First-principles data

DFT (r2SCAN) gives Ba2Hf3O8 (space group C2/m) a 11 component of the elastic stiffness tensor in Voigt notation of 146 GPa, a 12 component of the elastic stiffness tensor in Voigt notation of 59.8 GPa, a 13 component of the elastic stiffness tensor in Voigt notation of 81.8 GPa, a 22 component of the elastic stiffness tensor in Voigt notation of 212 GPa, a 23 component of the elastic stiffness tensor in Voigt notation of 99.3 GPa and a 33 component of the elastic stiffness tensor in Voigt notation of 193 GPa.

r²SCAN+rVV10 gives Zr2Te2Se (space group P-3m1) a 11 component of the elastic stiffness tensor in Voigt notation of 98.4 GPa, a 12 component of the elastic stiffness tensor in Voigt notation of 28.5 GPa, a 13 component of the elastic stiffness tensor in Voigt notation of 17.8 GPa, a 33 component of the elastic stiffness tensor in Voigt notation of 54.3 GPa, a 44 component of the elastic stiffness tensor in Voigt notation of 13.1 GPa and a 14 component of the elastic stiffness tensor in Voigt notation of -2.1 GPa.

DFT (r2SCAN) gives Sr2Cu2HfS5 (space group C2/m) a 46 component of the elastic stiffness tensor in Voigt notation of 8.5 GPa.

r²SCAN+rVV10 predicts that Sr4AlP4 (space group P4_2/nmc) has a 11 component of the elastic stiffness tensor in Voigt notation of 81.7 GPa, a 12 component of the elastic stiffness tensor in Voigt notation of 46.1 GPa, a 13 component of the elastic stiffness tensor in Voigt notation of 30.5 GPa, a 33 component of the elastic stiffness tensor in Voigt notation of 86.4 GPa, a 44 component of the elastic stiffness tensor in Voigt notation of 24.8 GPa and a 66 component of the elastic stiffness tensor in Voigt notation of 38.4 GPa.